Calculations on Y5BiS4 (C2/m, monoclinic) with r²SCAN yield a volume of the unit cell of 461.8 Å³ and a number of formula units Z of 2.
Calculations on CdPd3Te4 (C2/m) with r2SCAN+rVV10 yield a volume of the unit cell of 366.4 Å³ and a number of formula units Z of 2.
With MACE-MPA-0 (machine-learned potential), we obtain for Co2Si (P-62m, hexagonal) a volume of the unit cell (9 atoms) of 96.02 Å³.
Calculations on CdHg4Se2Te3 (I-4m2, tetragonal) with GGA-PBEsol yield a volume of the unit cell of 642.3 Å³ and a number of formula units Z of 2.
With LAK, we obtain for CsCaBr3 (P6_3/mmc, hexagonal) a volume of the unit cell (Z = 2) of 371.6 Å³.
Calculations on BaPbSn2O6 (Pmm2) with GGA-PBEsol yield a volume of the unit cell (Z = 1) of 139.6 Å³.
Calculations on Ag5Cu2 (R-3m) with EAM (force field) yield a volume of the unit cell (hexagonal axes) of 333.1 Å³ and a number of atoms in the cell of 21.
With r²SCAN, we obtain for ZrGeO4 (Pmmm, orthorhombic) a volume of the unit cell of 135.3 Å³, a number of formula units Z of 2 and a volume per atom of 11.28 Å³.